Computed values

Within r2SCAN+SOC, mobile holes (h⁺) in rhombohedral Ba3La4O9 (R3) is found to have a maximum power factor divided by relaxation time at 300 K of 9.4 ×10¹⁰ W/(m K² s) and a maximum power factor divided by relaxation time at 600 K of 12 ×10¹⁰ W/(m K² s).
Mobile holes (h⁺) in tetragonal AlGaSb2 (I-42d) was studied in HSE06+SOC, where its maximum power factor divided by relaxation time at 600 K with a Seebeck coefficient magnitude of at least 100 μV/K equals 15 ×10¹⁰ W/(m K² s) and its maximum power factor divided by relaxation time at 900 K with a Seebeck coefficient magnitude of at least 100 μV/K equals 33 ×10¹⁰ W/(m K² s).
Within r2SCAN+SOC, mobile holes (h⁺) in triclinic Bi2Ca2O5 (P-1) (remark: The holes are so heavy that they may hop rather than move in bands, which the calculation assumes) is found to have a maximum power factor divided by relaxation time at 300 K of 3.9 ×10¹⁰ W/(m K² s), a maximum power factor divided by relaxation time at 600 K of 4.4 ×10¹⁰ W/(m K² s) and a maximum power factor divided by relaxation time at 900 K of 4.0 ×10¹⁰ W/(m K² s).
Mobile holes (h⁺) in monoclinic AgO3Te (P21/m) was studied in HSE06+SOC, where its maximum power factor divided by relaxation time at 300 K equals 8.6 ×10¹⁰ W/(m K² s), its maximum power factor divided by relaxation time at 600 K equals 15 ×10¹⁰ W/(m K² s) and its maximum power factor divided by relaxation time at 900 K equals 17 ×10¹⁰ W/(m K² s).
Holes in SrMg2Ga2N4 (Cm) was studied in r2SCAN+SOC, where its maximum power factor divided by relaxation time at 300 K equals 25 ×10¹⁰ W/(m K² s), its maximum power factor divided by relaxation time at 600 K equals 51 ×10¹⁰ W/(m K² s) and its maximum power factor divided by relaxation time at 900 K equals 66 ×10¹⁰ W/(m K² s).
Free carriers (electrons) in zircon-type AsO4Sc (I41/amd) was studied in HSE06+SOC, where its maximum power factor divided by relaxation time at 300 K equals 5.7 ×10¹⁰ W/(m K² s), its maximum power factor divided by relaxation time at 600 K equals 19 ×10¹⁰ W/(m K² s) and its maximum power factor divided by relaxation time at 900 K equals 35 ×10¹⁰ W/(m K² s).
Within r2SCAN+SOC, mobile holes (h⁺) in cubic Cs2I6Te (Fm-3m) (remark: The undoped crystal's own electrons and holes change the coefficient by 10 μV/K or more up to 10¹⁸ per cm³ at 900 K, and the second set's often at heavier doping and lower temperature too. Those values hang on the gap, and on giving electrons and holes the same relaxation time. r2SCAN usually makes a gap too narrow. HSE06 gives these bands a gap of 1.58 eV) is found to have a maximum power factor divided by relaxation time at 300 K of 18 ×10¹⁰ W/(m K² s), a maximum power factor divided by relaxation time at 600 K of 25 ×10¹⁰ W/(m K² s) and a maximum power factor divided by relaxation time at 900 K of 27 ×10¹⁰ W/(m K² s).
Holes in Zn3WN4 (I-42m) was studied in HSE06+SOC, where its maximum power factor divided by relaxation time at 300 K equals 25 ×10¹⁰ W/(m K² s), its maximum power factor divided by relaxation time at 600 K equals 56 ×10¹⁰ W/(m K² s) and its maximum power factor divided by relaxation time at 900 K equals 74 ×10¹⁰ W/(m K² s).
Within r2SCAN+SOC, mobile holes (h⁺) in tetragonal HLaO (P4/nmm) is found to have a maximum power factor divided by relaxation time at 600 K of 7.5 ×10¹⁰ W/(m K² s).
Free carriers (electrons) in tetragonal CuInSiTe4 (I-4) was studied in r2SCAN+SOC (remark: The undoped crystal's own electrons and holes change the coefficient by 10 μV/K or more up to 10¹⁸ per cm³ at 900 K, and the second set's often at heavier doping and lower temperature too. Those values hang on the gap, and on giving electrons and holes the same relaxation time. r2SCAN usually makes a gap too narrow. HSE06 gives these bands a gap of 1.51 eV), where its maximum power factor divided by relaxation time at 300 K with a Seebeck coefficient magnitude of at least 100 μV/K equals 12 ×10¹⁰ W/(m K² s).
Mobile holes (h⁺) in monoclinic BeF4Na2 (P21/c) was studied in HSE06+SOC (remark: The holes are so heavy that they may hop rather than move in bands, which the calculation assumes), where its maximum power factor divided by relaxation time at 300 K equals 3.8 ×10¹⁰ W/(m K² s), its maximum power factor divided by relaxation time at 600 K equals 4.3 ×10¹⁰ W/(m K² s) and its maximum power factor divided by relaxation time at 900 K equals 4.2 ×10¹⁰ W/(m K² s).
Mobile holes (h⁺) in trigonal Al2MoO9Sr3 (P-3m1) was studied in HSE06+SOC, where its maximum power factor divided by relaxation time at 300 K equals 22 ×10¹⁰ W/(m K² s), its maximum power factor divided by relaxation time at 600 K equals 54 ×10¹⁰ W/(m K² s) and its maximum power factor divided by relaxation time at 900 K equals 73 ×10¹⁰ W/(m K² s).